First-principles data

| Crystal | Symmetry | System | Functional | Remark | Result | experiment |
|---|---|---|---|---|---|---|
| (112̄0) hexagonal Sr₂NiCuP₂ surface | #187 | film thickness 5.9 Å | PBEsol+DMFT | - | electronic heat capacity coefficient γ 12.288 mJ/(mol K²) | - |
| tetragonal rutile SnO₂ | - | - | DFT (PBEsol) | - | mean linear thermal expansion coefficient at 300 K 3.732 10⁻⁶/K; mean Grüneisen parameter at 300 K 0.816; heat capacity at constant pressure at 300 K 56.64 J/(mol K); entropy at 298.15 K 55.20 J/(mol K) | linear thermal expansion coefficient 3.76 10⁻⁶/K (295 to 923 K), Grüneisen parameter 0.88, heat capacity 53.219 J/(mol K) (cassiterite, 298 K), standard entropy 49 J/(mol K) (tetragonal, 298.15 K) |
| VTe3 | Cmcm | at 1 GPa | PBEsol+DMFT | - | electronic heat capacity coefficient γ 5.784 mJ/(mol K²) | - |
| trigonal Rb₃AgMn₂Br₉ | #164 | - | r²SCAN+U+rVV10 | - | energy above hull 18 meV/atom; states at Fermi level 0.13 per eV per atom; unenhanced Sommerfeld coefficient 4.5 mJ/(mol K²); density 4.39 g/cm³ | - |
| PdPt3Ag2 | P-3m1 | - | r2SCAN meta-GGA | - | energy above hull 10 meV/atom; cohesive energy 4.54 eV/atom; states at Fermi level 0.66 per eV per atom; unenhanced Sommerfeld coefficient 9.36 mJ/(mol K²); density 15.98 g/cm³; formation energy with spin-orbit coupling -0.050 eV/atom | - |
| trigonal Sc₂TiN₃ | #164 | element: Ti | r²SCAN, harmonic, at constant volume | - | harmonic heat capacity at 298 K by r2SCAN 110.4 J/(mol K) | - |
| tetragonal ZrNb₂Ru₃ | #123 | - | r2SCAN meta-GGA | - | energy above hull 72 meV/atom; cohesive energy 6.61 eV/atom; states at Fermi level 0.91 per eV per atom; unenhanced Sommerfeld coefficient 12.84 mJ/(mol K²); density 9.84 g/cm³ | - |
| Y3NiIr2Al3 | P-62m | - | r2SCAN meta-GGA | - | energy above hull 39 meV/atom; cohesive energy 5.51 eV/atom; states at Fermi level 0.58 per eV per atom; unenhanced Sommerfeld coefficient 12.33 mJ/(mol K²); density 7.85 g/cm³; formation energy with spin-orbit coupling -0.834 eV/atom | - |
| hexagonal Tb₃CuSnS₇ | #173 | - | r2SCAN meta-GGA | - | isochoric heat capacity (50 K) 86 J/(mol K); isochoric heat capacity (100 K) 172 J/(mol K); isochoric heat capacity (200 K) 250 J/(mol K); isochoric heat capacity (298 K) 275 J/(mol K); isochoric heat capacity (600 K) 293 J/(mol K); isochoric heat capacity (1000 K) 296 J/(mol K) | - |
| Ti3Rh4Cu | P4/mmm | - | r2SCAN meta-GGA | - | energy above hull 28 meV/atom; cohesive energy 5.69 eV/atom; states at Fermi level 0.65 per eV per atom; unenhanced Sommerfeld coefficient 12.32 mJ/(mol K²); density 9.09 g/cm³ | - |
| Ho2Al3Ge4 | Cmce | - | r2SCAN meta-GGA | - | energy above hull 59 meV/atom; states at Fermi level 0.23 per eV per atom; unenhanced Sommerfeld coefficient 4.86 mJ/(mol K²); density 6.82 g/cm³ | - |
| tetragonal NaLi₃GeO₄ | #88 | - | r2SCAN meta-GGA | - | isochoric heat capacity (50 K) 20.7 J/(mol K); isochoric heat capacity (100 K) 63.0 J/(mol K); isochoric heat capacity (200 K) 128.7 J/(mol K); isochoric heat capacity (298 K) 165.6 J/(mol K); isochoric heat capacity (600 K) 205.2 J/(mol K); isochoric heat capacity (1000 K) 216.9 J/(mol K) | - |
| monoclinic Ac₄Rh₃ | #12 | - | r2SCAN meta-GGA | - | energy above hull 7 meV/atom; cohesive energy 5.02 eV/atom; states at Fermi level 0.59 per eV per atom; unenhanced Sommerfeld coefficient 9.80 mJ/(mol K²); density 9.17 g/cm³; formation energy with spin-orbit coupling -0.679 eV/atom | - |
| Zn3Hf2O7 | Cmc21 | - | r²SCAN, harmonic, at constant volume | - | harmonic heat capacity at 298 K by r2SCAN 239 J/(mol K) | - |
| cubic CaRhCu₄ | #216 | - | r2SCAN meta-GGA | - | energy above hull 95 meV/atom; cohesive energy 3.93 eV/atom; states at Fermi level 0.39 per eV per atom; unenhanced Sommerfeld coefficient 5.52 mJ/(mol K²); density 7.81 g/cm³ | - |
| tetragonal La₂Ni₂Cu | #127 | - | r2SCAN meta-GGA | - | energy above hull 74 meV/atom; cohesive energy 4.39 eV/atom; states at Fermi level 0.78 per eV per atom; unenhanced Sommerfeld coefficient 9.25 mJ/(mol K²); density 7.41 g/cm³ | - |
| Co2FePdSe6 | R3 | - | r2SCAN meta-GGA | - | energy above hull 115 meV/atom; cohesive energy 3.59 eV/atom; states at Fermi level 0.55 per eV per atom; unenhanced Sommerfeld coefficient 13.0 mJ/(mol K²); density 6.99 g/cm³ | - |
| cubic Ti₃GeO | #221 | same cell size and shape as Ti₃PbO | PBEsol+DMFT | - | electronic heat capacity coefficient γ 42.200 mJ/(mol K²) | - |
| hexagonal Hf₂Ti₂Al₃ | #191 | - | PBEsol+DMFT | - | electronic heat capacity coefficient γ 8.631 mJ/(mol K²) | - |
| tetragonal Sc₅PdZn₄ | #123 | - | r2SCAN meta-GGA | - | energy above hull 0.0 meV/atom; cohesive energy 3.52 eV/atom; states at Fermi level 0.69 per eV per atom; unenhanced Sommerfeld coefficient 16.3 mJ/(mol K²); density 5.36 g/cm³ | - |
| monoclinic Hf₃NiPd₃As₄ | #6 | - | r2SCAN meta-GGA | - | energy above hull 13 meV/atom; cohesive energy 5.14 eV/atom; states at Fermi level 0.08 per eV per atom; unenhanced Sommerfeld coefficient 2.0 mJ/(mol K²); density 10.48 g/cm³; formation energy with spin-orbit coupling -0.821 eV/atom | - |
| tetragonal LaTi₂Ni₂ | #139 | - | r2SCAN meta-GGA | - | energy above hull 109 meV/atom; cohesive energy 4.73 eV/atom; states at Fermi level 0.79 per eV per atom; unenhanced Sommerfeld coefficient 9.35 mJ/(mol K²); density 6.41 g/cm³ | - |
| cubic TiPdAuZn | #216 | - | r2SCAN meta-GGA | - | energy above hull 56 meV/atom; cohesive energy 3.90 eV/atom; states at Fermi level 0.74 per eV per atom; unenhanced Sommerfeld coefficient 6.96 mJ/(mol K²); density 11.19 g/cm³; formation energy with spin-orbit coupling -0.498 eV/atom | - |
| amorphous Ge19Se72S9 | - | - | r²SCAN+rVV10 | a learned potential made the glass | vibrational entropy at 300 K 4.90 k_B per atom; zero-point energy 28.9 meV/atom | - |
| Pd5AuIn2 | I4/mmm | - | r2SCAN meta-GGA | - | energy above hull 13 meV/atom; cohesive energy 4.07 eV/atom; states at Fermi level 0.34 per eV per atom; unenhanced Sommerfeld coefficient 6.48 mJ/(mol K²); density 12.19 g/cm³; formation energy with spin-orbit coupling -0.477 eV/atom | - |
| monoclinic RhAuSb₆ | #12 | - | r²SCAN+rVV10 | - | energy above hull 80 meV/atom; cohesive energy 3.46 eV/atom; states at Fermi level 0.50 per eV per atom; unenhanced Sommerfeld coefficient 9.36 mJ/(mol K²); density 7.98 g/cm³; formation energy with spin-orbit coupling -0.160 eV/atom | - |
| tetragonal Hf₂RuPdSb₂ | #122 | - | r2SCAN meta-GGA | - | vibrational entropy (50 K) 19.8 J/(mol K); vibrational entropy (100 K) 71.4 J/(mol K); vibrational entropy (200 K) 156.0 J/(mol K); vibrational entropy (298 K) 211.2 J/(mol K); vibrational entropy (600 K) 313.8 J/(mol K); vibrational entropy (1000 K) 389.4 J/(mol K) | - |
| orthorhombic Nb₆W₅Mn | #71 | - | r2SCAN meta-GGA | - | energy above hull 50 meV/atom; cohesive energy 6.81 eV/atom; states at Fermi level 0.57 per eV per atom; unenhanced Sommerfeld coefficient 16.1 mJ/(mol K²); density 12.72 g/cm³; formation energy with spin-orbit coupling 0.008 eV/atom | - |
| tetragonal EuIr₄In₂Ge₄ | #121 | - | r2SCAN meta-GGA | - | isochoric heat capacity (50 K) 98 J/(mol K); isochoric heat capacity (100 K) 190 J/(mol K); isochoric heat capacity (200 K) 246 J/(mol K); isochoric heat capacity (298 K) 261 J/(mol K); isochoric heat capacity (600 K) 271 J/(mol K); isochoric heat capacity (1000 K) 273 J/(mol K) | - |
| monoclinic Sc₂GaSi | #11 | - | r2SCAN meta-GGA | - | energy above hull 0.0 meV/atom; cohesive energy 4.68 eV/atom; states at Fermi level 0.61 per eV per atom; unenhanced Sommerfeld coefficient 5.76 mJ/(mol K²); density 4.10 g/cm³ | - |
| tetragonal K₃Ag₂Br₇ | #139 | - | r²SCAN+rVV10 | - | energy above hull 19 meV/atom; cohesive energy 2.78 eV/atom; states at Fermi level 0.17 per eV per atom; unenhanced Sommerfeld coefficient 4.9 mJ/(mol K²); density 3.97 g/cm³ | - |
| trigonal BiPt₂Se₃ | #164 | - | r²SCAN+rVV10 | - | energy above hull 41 meV/atom; cohesive energy 4.19 eV/atom; states at Fermi level 0.39 per eV per atom; unenhanced Sommerfeld coefficient 5.58 mJ/(mol K²); density 10.51 g/cm³; formation energy with spin-orbit coupling -0.368 eV/atom | - |